First-principles data

Q: What does r2SCAN+rVV10 give for Fr6PtS2 (space group P-3m1)?
A: The total magnetic moment per formula unit is 0.00 μB.

Task: estimate the r2SCAN meta-GGA result for Sc$_4$TiAu$_5$ (space group P4/mmm).
Answer: net magnetic moment 1.53 μB/formula unit

Q: What does r2SCAN+U give for Cu$_2$ZnNiO$_5$ (space group P2/m) (remark: the magnetic order is undecided)?
A: The magnetic moment is 0.50 μB/formula unit.

Q: What does r2SCAN+U give for lithium metavanadate (space group R-3)?
A: The magnetic moment is 0.00 μB per formula unit.

Q: What does r2SCAN meta-GGA give for VCo$_3$Ni (space group Cm)?
A: The net moment per formula unit is 4.57 μB.

Task: estimate the PBE+U result for GdIr2P2 (space group P3221) (remark: another spin order may be lower).
Answer: net magnetic moment 7.26 μB per formula unit

Task: estimate the r2SCAN+D4 result for bismuthyl nitrate (space group Aem2).
Answer: net moment 0.00 μB/formula unit

Task: estimate the r2SCAN meta-GGA result for Mn2As (space group P4/nmm) (remark: the magnetic order is undecided).
Answer: magnetic moment 0.00 μB per formula unit

Task: estimate the r2SCAN meta-GGA result for Mg8Hg3RuS12 (space group P1).
Answer: net magnetisation 0.00 μB per formula unit

Q: What does DFT (PBEsol) give for BaGe$_3$ (space group Pm-3m)?
A: The net magnetic moment is 0.00 μB per formula unit.

Q: What does r2SCAN meta-GGA give for half-Heusler DyPdSb (remark: 4f moments left out)?
A: The magnetic moment is 0.00 μB per formula unit.

Q: What does HSE06+D3 give for InGaTe$_2$ (space group Cm)?
A: The magnetic moment is 0.00 μB/formula unit.

Q: What does r2SCAN meta-GGA give for BaTiFeAs$_2$ (space group Cmme)?
A: The M$_{tot}$ per f.u. is 2.0 μ_B.

Q: What does r2SCAN meta-GGA give for Mg$_5$TeSe$_4$ (space group R-3m)?
A: The total spin moment is 0.00 μB/formula unit.

Task: estimate the r2SCAN meta-GGA result for AlTa$_2$O$_6$ (space group P4$_2$/mnm).
Answer: magnetic moment 0.00 μB per formula unit

Task: estimate the WC result for CuGeF$_6$ (space group R-3) (remark: another spin order may be lower).
Answer: magnetic moment 1.00 μB per formula unit

Q: What does r2SCAN meta-GGA give for Co$_4$Pd$_5$ (space group I4/mmm)?
A: The net moment is 9.61 μB/formula unit.

Q: What does r2SCAN+rVV10 give for MnCoPt$_2$ (space group P4/mmm)?
A: The magnetic moment is 0.00 μB/formula unit.

Q: What does r2SCAN+rVV10 give for Cs$_6$GaSb$_3$ (space group P2$_1$/m)?
A: The magnetic moment is 0.00 μB/formula unit.

Q: What does r2SCAN+U give for Be$_2$V(PO$_4$)$_2$ (space group P-3c1)?
A: The magnetic moment per formula unit is 0.00 μB.

Task: estimate the r2SCAN+rVV10 result for Li$_6$MgGa$_2$ (space group R-3m).
Answer: magnetic moment 0.00 μB/formula unit

Q: What does r2SCAN+U give for Ba3CuNb2O9 (space group C2/m)?
A: The total spin moment is 0.00 μB/formula unit.

Task: estimate the LAK result for L12 FeNi3 (space group Pm-3m).
Answer: net moment per formula unit 5.69 μB

Task: estimate the HSE06+D3 result for GaSI (space group Pca2$_1$).
Answer: magnetic moment 0.00 μB/formula unit